First-principles data

r²SCAN+rVV10 gives MgGa₂SnAs₄ in I4̄2m, tetragonal a minimum gallium–arsenic bond distance d_min of 2.47 Å, a minimum magnesium–arsenic bond distance d_min of 2.57 Å and a minimum tin–arsenic bond distance d_min of 2.60 Å.

r2SCAN gives La₂Pd₂Zn₁₅ in R3̄m, rhombohedral a nearest-neighbour spacing d(Zn–Zn) of 2.55 Å, a minimum palladium–zinc bond distance d_min of 2.72 Å and a minimum lanthanum–palladium bond distance d_min of 3.03 Å.

r2SCAN gives Ba₃Tm₂OsO₉ in P3̄m1, trigonal a minimum osmium–oxygen bond distance d_min of 1.93 Å, a minimum thulium–oxygen bond distance d_min of 2.12 Å and a minimum barium–oxygen bond distance d_min of 2.88 Å.

r²SCAN+rVV10 gives NpSe₂Cl₂ in C2/m, monoclinic a nearest-neighbour spacing d(Se–Se) of 2.32 Å and a minimum neptunium–chlorine bond distance d_min of 2.71 Å.